[r2SCAN+rVV10] rhombohedral LaHBrCl (R3m): computed Eg = 4.4 eV
[SOGGA] hexagonal RuNi5Cu2 (P-6m2): density of states N(E) averaged over approximately EF ± 0.2 eV = 1.633 states/eV per atom, spin polarisation near the Fermi level = -62.94 %, maximum atom-resolved spin moment = 0.645 μ_B
[WC] CoNi2Ga (P4/mmm), -3% uniaxial strain along [001], other dimensions held: magnetic moment = 0.5 Bohr magnetons per atom
[r2SCAN] hexagonal CsHg(NO3)Cl2 (P63/mmc): energy above hull (E_hull) = 0.0 meV per atom, E_coh = 3.11 eV per atom, ρ_calc = 4.42 g/cm^3, spin-orbit-corrected formation energy per atom = -0.975 eV per atom
[r2SCAN] cubic CePt3 (Pm-3m): volume-normalized absorption cross section of a small nanosphere in water (400–700 nm) = 6.0 μm²/μm³, volume-normalized absorption cross section of a small nanosphere in water (700–1350 nm) = 3.2 μm²/μm³
[HSE06 with spin–orbit coupling] cubic rubidium aluminate (Fd-3m), holes: thermoelectric power (TEP) at room temperature with doping of 1e+18 per cubic centimetre = 755 uV/K, thermoelectric power (TEP) at room temperature with doping of 1e+19 per cubic centimetre = 557 uV/K, thermoelectric power (TEP) at room temperature with doping of 1e+20 per cubic centimetre = 359 uV/K, thermoelectric power (TEP) at room temperature with doping of 1e+21 per cubic centimetre = 161 uV/K
[r2SCAN+rVV10] monoclinic AuGeAs (C2): lattice contribution to the thermal conductivity along a at room temperature (Boltzmann transport, r2SCAN functional) = 14.92 W/mK, lattice thermal conductivity along the b axis at room temperature (BTE, r2SCAN) = 24.48 W/mK, phonon thermal conductivity along the c axis at room temperature from r2SCAN Boltzmann transport calculations = 25.35 W/mK, phonon mean free path at which the normalized cumulative κL reaches 0.5 (BTE with r2SCAN, T = 300 K) = 187.0 nm, isotopically pure average lattice thermal conductivity at room temperature (r2SCAN, BTE) = 20.74 W/mK, four-phonon contribution to the total scattering rate of heat-carrying phonons at room temperature (BTE, r2SCAN) = 8.0 %
[r2SCAN+rVV10 with HSE06 band edges] Ta2GaC(0001)/La2SiO5(010) stack (remark: this method failed a lab check: a barrier's change between two metals on one substrate): electron Schottky barrier = 2.03 eV, hole Schottky barrier = 4.21 eV
[r2SCAN+rVV10] C18H13AuFP (P-1): energy above hull (E_hull) = 217 meV per atom, E_coh = 5.23 eV per atom, ρ_calc = 2.21 g/cm^3, spin-orbit-corrected formation energy per atom = -0.011 eV per atom
[r2SCAN+rVV10 shifted to the HSE06 gap] monoclinic KOsCl6 (C2/c): n∞ = 2.08, high-frequency dielectric constant = 4.34, refractive index at 589 nm = 2.38, zero-frequency electronic birefringence Δn(0) = 0.087, optical birefringence at 589 nm = 0.233, photon energy at which the direct absorption coefficient reaches 1 μm⁻¹ = 2.31 eV
[r2SCAN] monoclinic Cs2K3OsO6 (C2/m): energy above hull (E_hull) = 29 meV per atom, E_coh = 3.91 eV per atom, ρ_calc = 4.77 g/cm^3, spin-orbit-corrected formation energy per atom = -1.490 eV per atom
[r2SCAN] L12 TaRh3: temperature coefficient of resistance (TCR) at room temperature = 0.37 % per K, ρ(77 K) = 1.1 μΩ·cm, ρ_wire (8 nm, 300 K, best of three axes) = 20 μΩ·cm, current-weighted average electron MFP ⟨ℓ⟩ at room temperature = 14 nm, Drude relaxation time at room temperature = 18 fs, electronic thermal conductivity κe at room temperature estimated using the Wiedemann-Franz law = 87 W/mK
[r2SCAN] trigonal RbK2Cl3 (P-3m1): computed minimum direct band gap = 5.707 eV
[r2SCAN] monoclinic Ag6Au5Sb (C2/m): 5p-projected electron count per Sb site in the occupied bands = 3.6, barycentre of the filled part of the Sb 5p band referenced to the Fermi energy = -4.22 eV
[r2SCAN] cubic SrPd3O4 (Pm-3n): rigidity modulus = 71 GPa, modulus of elasticity = 187 GPa
[r2SCAN] tetragonal La3O4At (P4/mmm): atomic volume = 22 Å³/atom
[r2SCAN] cubic Hf4NiPd7Sn4 (P-43m): atomic volume = 17 Å³/atom
[r2SCAN] orthorhombic Cs12ScIr3F28 (Immm): atomic volume = 21 Å³/atom
[r2SCAN] tetragonal NbPd6Sb (P4/mmm): λ at the reflectance dip = 440 nm, dip reflectance = 55 %
[PBEsol] monoclinic Ga3AlSb2PN (Pm): bulk modulus B0 = 72 GPa
[r2SCAN] orthorhombic Ti4Pd5Al (Pmmm): average Bader volume of Ti = 10.7 Å³, average Bader volume of Pd = 20.1 Å³, average Bader volume of Al = 9.5 Å³
[r2SCAN] L12 Fe3Pt, +2.4% biaxial strain in the (110) plane, other dimensions held: lowest optical phonon frequency at Γ (imaginary shown as negative) = 93.77 cm⁻¹
[r2SCAN+U shifted to the HSE06 gap] monoclinic Na2Ni2B12O21 (C2/c): photon energy at which the direct absorption coefficient reaches 1 μm⁻¹ = 5.50 eV, computed E_onset − Eg = 0.06 eV, photon energy at which the direct absorption coefficient reaches 10 μm⁻¹ = 7.95 eV, direct-transition absorption coefficient α(589 nm) = 0.00 per μm, ideal solar cell efficiency for a 0.5 μm thick absorber with direct absorption only = 0.0 %
[r2SCAN] monoclinic Na2BiInSe4 (P2/c): atomic volume = 25 Å³/atom
[r2SCAN+rVV10] monoclinic RbNiPaTe3 (P21/m): magnetic moment = 0.0 Bohr magnetons per atom
[r2SCAN] tetragonal Li3Ag7Sn2 (I4/mmm): formation energy per atom = -0.2 eV per atom
[r2SCAN] orthorhombic K2NaThF8 (Pmmm): first-neighbor distance r(F–F) = 1.96 Å, Th–F nearest-neighbor distance = 2.26 Å, Na–F nearest-neighbor distance = 2.32 Å, K–F nearest-neighbor distance = 2.65 Å
[r2SCAN+rVV10 shifted to the HSE06 gap] Ca2ZnBiSb (Pmmn): computed E_onset − Eg = 0.54 eV, photon energy at which the direct absorption coefficient reaches 10 μm⁻¹ = 1.81 eV, direct-transition absorption coefficient α(589 nm) = 27 per μm, ideal solar cell efficiency for a 0.5 μm thick absorber with direct absorption only = 3.1 %
[r2SCAN+rVV10] tetragonal Ra4PbS5 (I4): average Bader volume of Ra = 32.0 Å³, average Bader volume of Pb = 29.1 Å³, average Bader volume of S = 36.6 Å³
[r2SCAN+rVV10] orthorhombic Sr2CuAsP (Pmmn): C44 = 34.2 GPa, C55 = 10.1 GPa, C66 = 29.0 GPa
[r2SCAN] YPdF7 (P21): formation energy per atom = -2.8 eV per atom
[r2SCAN+rVV10] α-ZnC2O4·2H2O: electron DOS mass mde = 2.6 m_0, effective density of states at the conduction band edge at room temperature = 1e+20 per cm³, E_CB2 − E_CB1 = 0.18 eV, mh* = 1.8 m_0, valence band DOS mass = 9.6 m_0, effective valence band density of states (300 K) = 7.5e+20 per cm³